Calculations on Ba4GaSbO8 (Cmmm) with r2SCAN shifted to the HSE06 gap yield a threshold energy for direct absorption of 1 per micrometer of 4.60 eV, a theoretical excess of the optical onset over the energy gap of 0.26 eV, a threshold energy for direct absorption of 10 per micrometer of 5.36 eV, a direct optical absorption coefficient α at λ = 589 nm of 0.00 per μm and a η_max of an ideal 0.5 μm thick solar cell (direct transitions only) of 0.0 %.
Calculations on EuRaCl4 (P4/mmm) with r2SCAN+rVV10 shifted to the HSE06 gap yield a threshold energy for direct absorption of 1 per micrometer of 3.84 eV, a theoretical excess of the optical onset over the energy gap of 0.38 eV, a threshold energy for direct absorption of 10 per micrometer of 4.76 eV, a direct optical absorption coefficient α at λ = 589 nm of 0.00 per μm and a η_max of an ideal 0.5 μm thick solar cell (direct transitions only) of 0.4 %.
With r2SCAN+rVV10 shifted to the HSE06 gap, we obtain for C2H4CuN8O2 (P-1) a threshold energy for direct absorption of 1 per micrometer of 4.32 eV, a theoretical excess of the optical onset over the energy gap of 0.17 eV, a threshold energy for direct absorption of 10 per micrometer of 6.89 eV, a direct optical absorption coefficient α at λ = 589 nm of 0.00 per μm and a η_max of an ideal 0.5 μm thick solar cell (direct transitions only) of 0.0 %.
With r2SCAN+rVV10 shifted to the HSE06 gap, we obtain for InYBr4 (C2/m) a threshold energy for direct absorption of 1 per micrometer of 3.78 eV, a theoretical excess of the optical onset over the energy gap of 0.85 eV, a threshold energy for direct absorption of 10 per micrometer of 4.12 eV, a direct optical absorption coefficient α at λ = 589 nm of 0.00 per μm and a η_max of an ideal 0.5 μm thick solar cell (direct transitions only) of 1.6 %.
With r2SCAN+rVV10 shifted to the HSE06 gap, we obtain for CsPb2BiBr8 (P2/m) a threshold energy for direct absorption of 1 per micrometer of 3.15 eV, a theoretical excess of the optical onset over the energy gap of 0.25 eV, a threshold energy for direct absorption of 10 per micrometer of 3.44 eV, a direct optical absorption coefficient α at λ = 589 nm of 0.00 per μm and a η_max of an ideal 0.5 μm thick solar cell (direct transitions only) of 2.8 %.
Calculations on Ta3O7F (Cmmm) with r2SCAN shifted to the HSE06 gap yield a threshold energy for direct absorption of 1 per micrometer of 4.45 eV, a theoretical excess of the optical onset over the energy gap of 0.68 eV, a threshold energy for direct absorption of 10 per micrometer of 4.71 eV, a direct optical absorption coefficient α at λ = 589 nm of 0.00 per μm and a η_max of an ideal 0.5 μm thick solar cell (direct transitions only) of 0.0 %.
Calculations on CsKCN2 (Cm) with r2SCAN shifted to the HSE06 gap yield a threshold energy for direct absorption of 1 per micrometer of 4.62 eV, a theoretical excess of the optical onset over the energy gap of 0.65 eV, a threshold energy for direct absorption of 10 per micrometer of 5.10 eV, a direct optical absorption coefficient α at λ = 589 nm of 0.00 per μm and a η_max of an ideal 0.5 μm thick solar cell (direct transitions only) of 0.0 %.
With r2SCAN+rVV10 shifted to the HSE06 gap, we obtain for C11H9N3 (P-1) a threshold energy for direct absorption of 1 per micrometer of 3.53 eV, a theoretical excess of the optical onset over the energy gap of 0.05 eV, a threshold energy for direct absorption of 10 per micrometer of 3.56 eV, a direct optical absorption coefficient α at λ = 589 nm of 0.00 per μm and a η_max of an ideal 0.5 μm thick solar cell (direct transitions only) of 1.1 %.
With r2SCAN+rVV10 shifted to the HSE06 gap, we obtain for dibromodichlorosilane (SiBr2Cl2) (C2/c) a threshold energy for direct absorption of 1 per micrometer of 6.11 eV, a theoretical excess of the optical onset over the energy gap of 0.32 eV, a threshold energy for direct absorption of 10 per micrometer of 6.42 eV, a direct optical absorption coefficient α at λ = 589 nm of 0.00 per μm and a η_max of an ideal 0.5 μm thick solar cell (direct transitions only) of 0.0 %.
With r2SCAN+rVV10 shifted to the HSE06 gap, we obtain for In2Cs4S5 (P-1) a threshold energy for direct absorption of 1 per micrometer of 3.49 eV, a theoretical excess of the optical onset over the energy gap of 0.21 eV, a threshold energy for direct absorption of 10 per micrometer of 4.12 eV, a direct optical absorption coefficient α at λ = 589 nm of 0.00 per μm and a η_max of an ideal 0.5 μm thick solar cell (direct transitions only) of 1.5 %.
Calculations on ScPO4·2H2O (P21/c) with r2SCAN shifted to the HSE06 gap yield a threshold energy for direct absorption of 1 per micrometer of 7.18 eV, a theoretical excess of the optical onset over the energy gap of 0.07 eV, a threshold energy for direct absorption of 10 per micrometer of 7.29 eV, a direct optical absorption coefficient α at λ = 589 nm of 0.00 per μm and a η_max of an ideal 0.5 μm thick solar cell (direct transitions only) of 0.0 %.
With r2SCAN shifted to the HSE06 gap, we obtain for SrSnV2O8 (P-3m1) a threshold energy for direct absorption of 1 per micrometer of 5.12 eV, a theoretical excess of the optical onset over the energy gap of 0.29 eV, a threshold energy for direct absorption of 10 per micrometer of 5.28 eV, a direct optical absorption coefficient α at λ = 589 nm of 0.00 per μm and a η_max of an ideal 0.5 μm thick solar cell (direct transitions only) of 0.0 %.
With r2SCAN shifted to the HSE06 gap, we obtain for K2SnSi6O15 (P-1) a threshold energy for direct absorption of 1 per micrometer of 6.96 eV, a theoretical excess of the optical onset over the energy gap of 0.65 eV, a threshold energy for direct absorption of 10 per micrometer of 7.75 eV, a direct optical absorption coefficient α at λ = 589 nm of 0.00 per μm and a η_max of an ideal 0.5 μm thick solar cell (direct transitions only) of 0.0 %.
Calculations on LuBaLiO3 (Cmcm) with r2SCAN shifted to the HSE06 gap yield a threshold energy for direct absorption of 1 per micrometer of 4.80 eV, a theoretical excess of the optical onset over the energy gap of 0.41 eV, a threshold energy for direct absorption of 10 per micrometer of 6.54 eV, a direct optical absorption coefficient α at λ = 589 nm of 0.00 per μm and a η_max of an ideal 0.5 μm thick solar cell (direct transitions only) of 0.0 %.
With r2SCAN+rVV10 shifted to the HSE06 gap, we obtain for InN3H9Cl3 (P-1) a threshold energy for direct absorption of 1 per micrometer of 5.65 eV, a theoretical excess of the optical onset over the energy gap of 0.16 eV, a threshold energy for direct absorption of 10 per micrometer of 6.30 eV, a direct optical absorption coefficient α at λ = 589 nm of 0.00 per μm and a η_max of an ideal 0.5 μm thick solar cell (direct transitions only) of 0.0 %.
Calculations on C34H35N3O2 (P1) with r2SCAN+rVV10 shifted to the HSE06 gap yield a threshold energy for direct absorption of 1 per micrometer of 3.97 eV, a theoretical excess of the optical onset over the energy gap of 0.00 eV, a threshold energy for direct absorption of 10 per micrometer of 3.98 eV, a direct optical absorption coefficient α at λ = 589 nm of 0.00 per μm and a η_max of an ideal 0.5 μm thick solar cell (direct transitions only) of 0.0 %.